Within r2SCAN+rVV10, CsRbCl<sub>2</sub> (No. 225) is found to have an E<sub>b</sub> (lowest exciton, electronic + ionic screening) of 0.3586 eV, a phonon-screened radius of the lowest exciton of 5.1 Å, a phonon-screening-induced relative reduction in E<sub>b</sub> of the lowest exciton of 34 % and a ħω_ph at 90% of cumulative ionic screening of 21 meV.
4H-lead iodide was studied in r2SCAN+rVV10, where its E<sub>b</sub> (lowest exciton, electronic + ionic screening) equals 0.0586 eV, its phonon-screened radius of the lowest exciton equals 12.1 Å, its ħω_ph at 90% of cumulative ionic screening equals 15 meV, its phonon-screening-induced relative reduction in E<sub>b</sub> of the lowest exciton equals 49 % and its direct exciton binding energy relative to the highest polar optical phonon energy equals 3.85.